Simulation summary

We ran r2SCAN on Zr8RhPd3 (P4/mmm) and found that its elastic stiffness constant C11 is 206 GPa, its elastic stiffness constant C12 is 97.5 GPa, its elastic stiffness constant C13 is 108 GPa, its elastic stiffness constant C33 is 160 GPa, its elastic stiffness constant C44 is 61.3 GPa and its elastic stiffness constant C66 is 46.7 GPa.
When SrCaCr(PO4)2 (P-1) is calculated with r2SCAN+U, the elastic stiffness constant C45 is 9.1 GPa, the elastic stiffness constant C46 is -10.2 GPa and the elastic stiffness constant C56 is 10.8 GPa.
We ran r2SCAN on La4PtCu3 (Pmm2) and found that its elastic stiffness constant C44 is 15.9 GPa, its elastic stiffness constant C55 is 4.7 GPa and its elastic stiffness constant C66 is 13.1 GPa.
When Ba3ScAs3 (P2_1/c) is calculated with r2SCAN+rVV10, the elastic stiffness constant C44 is 18.0 GPa, the elastic stiffness constant C55 is 9.7 GPa, the elastic stiffness constant C66 is 14.5 GPa, the elastic stiffness constant C15 is -11.2 GPa, the elastic stiffness constant C25 is -0.9 GPa and the elastic stiffness constant C35 is -0.4 GPa.
When CdSO4·H2O (P2_1/c) is calculated with r2SCAN, the elastic stiffness constant C11 is 101 GPa, the elastic stiffness constant C12 is 36.9 GPa, the elastic stiffness constant C13 is 30.6 GPa, the elastic stiffness constant C22 is 83.4 GPa, the elastic stiffness constant C23 is 26.0 GPa and the elastic stiffness constant C33 is 38.4 GPa.
We ran r2SCAN+rVV10 on C8H22MnSi2 (P-1) and found that its elastic stiffness constant C45 is 0.3 GPa, its elastic stiffness constant C46 is 0.2 GPa and its elastic stiffness constant C56 is 1.4 GPa.
We ran r2SCAN on Ba3SrMg2Te2O12 (R3m) and found that its elastic stiffness constant C11 is 250 GPa, its elastic stiffness constant C12 is 74.2 GPa, its elastic stiffness constant C13 is 60.5 GPa, its elastic stiffness constant C33 is 263 GPa, its elastic stiffness constant C44 is 74.2 GPa and its elastic stiffness constant C14 is -18.7 GPa.
We ran r2SCAN+U on SrCrF6 (R-3) and found that its elastic stiffness constant C15 is -11.8 GPa.
We ran r2SCAN on Bi2MgTiO6 (R3) and found that its elastic stiffness constant C15 is -4.9 GPa.
We ran r2SCAN+U and HSE06 on V5O12 (C2) and found that its elastic stiffness constant C44 is 24.6 GPa, its elastic stiffness constant C55 is 24.6 GPa, its elastic stiffness constant C66 is 39.0 GPa, its elastic stiffness constant C15 is -4.6 GPa, its elastic stiffness constant C25 is 2.4 GPa and its elastic stiffness constant C35 is -2.4 GPa.
We ran r2SCAN on NaLa2RuO6 (P21/c) and found that its elastic stiffness constant C44 is 66.5 GPa, its elastic stiffness constant C55 is 54.1 GPa, its elastic stiffness constant C66 is 64.7 GPa, its elastic stiffness constant C15 is -1.9 GPa, its elastic stiffness constant C25 is -11.6 GPa and its elastic stiffness constant C35 is 12.2 GPa.
We ran r2SCAN+rVV10 on C26H10F2N4Se2 (P-1) and found that its elastic stiffness constant C11 is 23.1 GPa, its elastic stiffness constant C12 is 6.7 GPa, its elastic stiffness constant C13 is 4.8 GPa, its elastic stiffness constant C22 is 26.0 GPa, its elastic stiffness constant C23 is 12.4 GPa and its elastic stiffness constant C33 is 37.0 GPa.
When Mg2Pd3Cu3 (Pmmm) is calculated with r2SCAN, the elastic stiffness constant C11 is 182 GPa, the elastic stiffness constant C12 is 94.2 GPa, the elastic stiffness constant C13 is 117 GPa, the elastic stiffness constant C22 is 189 GPa, the elastic stiffness constant C23 is 114 GPa and the elastic stiffness constant C33 is 154 GPa.
When Mg2ZrIr (F-43m) is calculated with r2SCAN, the elastic stiffness constant C11 is 150 GPa, the elastic stiffness constant C12 is 99.7 GPa and the elastic stiffness constant C44 is 50.9 GPa.
When NiPd4 (I4/mmm) is calculated with r2SCAN, the elastic stiffness constant C11 is 282 GPa, the elastic stiffness constant C12 is 115 GPa, the elastic stiffness constant C13 is 163 GPa, the elastic stiffness constant C33 is 233 GPa, the elastic stiffness constant C44 is 95.3 GPa and the elastic stiffness constant C66 is 51.8 GPa.
When AgTeS (P1) is calculated with r2SCAN+rVV10, the elastic stiffness constant C45 is -2.0 GPa, the elastic stiffness constant C46 is 3.2 GPa and the elastic stiffness constant C56 is -0.4 GPa.